DFT results

1. Ca4SiN4 in P21/c, Cr on Ca's site, site 4e at 0.05 0.08 0.38: HSE06 hybrid DFT (remark: further charges may be stable) transition level above valence band (+3/+2) 0.10 eV, transition level below conduction band (+3/+2) 2.36 eV, transition level above valence band (+2/+1) 0.75 eV, transition level below conduction band (+2/+1) 1.71 eV, transition level above valence band (+1/0) 1.28 eV, transition level below conduction band (+1/0) 1.18 eV
2. Ba₂CaSr₃F₆ in C2/m: DFT (PBEsol) formation energy -2.86 eV per atom
3. CdSbS₂Cl in Pnma, Fe_Sb, at the allowed chemical potentials that minimize its formation energy: r²SCAN with HSE06 band edges (remark: further charges may be stable) formation energy with Fermi level in mid gap 1.09 eV
4. HfV₃O₉ in Cc: r²SCAN+U and HSE06 elastic constant (C44) 16.8 GPa, elastic constant (C55) 35.6 GPa, elastic constant (C66) 35.8 GPa, elastic constant (C15) -6.8 GPa, elastic constant (C25) 5.6 GPa, elastic constant (C35) 10.6 GPa
5. CuAuS4 in P21/m: r²SCAN shifted to the HSE06 gap refractive index at 589 nm (at 3° from a) 3.72, refractive index at 589 nm (along b) 4.32, refractive index at 589 nm (nearly perpendicular to the ab plane) 5.18
6. CuAu-type In₀.₅Ga₀.₅As, V_Ga–S_As complex, modeled as an ordered alloy: HSE06 hybrid DFT (remark: v_Ga can rearrange into a lower defect) binding energy (positive if they attract) (Fermi level at mid-gap) 1.13 eV, binding energy (positive if they attract) (Fermi level at the conduction band's bottom) 1.34 eV
7. MgRhCuGa in Pmmm: MACE-MPA-0 (machine-learned potential) shear modulus (Hill average) 40.10 GPa, Young's modulus (Hill average) 108.2 GPa, Poisson's ratio (Hill average) 0.349, longitudinal speed of sound in a polycrystal 4.782 km/s, transverse speed of sound in a polycrystal 2.305 km/s, elastic Debye temperature 317.6 K
8. TlCuMnCl5 in C2/c: r²SCAN+U+rVV10 energy above hull 63 meV/atom, density 4.17 g/cm³, formation energy with spin-orbit coupling -1.112 eV/atom